| formula | symmetry | functional | mean linear thermal expansion coefficient at 300 K within the full quasi-harmonic approximation (r2SCAN) [×10⁻⁶ K⁻¹] | percentage of the positive CTE contribution offset by negative-Grüneisen modes at 300 K (r2SCAN) [%] |
|---|---|---|---|---|
| tetragonal ZrZnGa2 | P4/mmm, No. 123 | r²SCAN | 13.6 | 0.00 |
| tetragonal ZrTiN | I4_1md, No. 109 | r²SCAN | 5.4 | 1 |
| rhombohedral LaHf3N4 | R-3m, No. 166 | r²SCAN | 7.1 | 0.00 |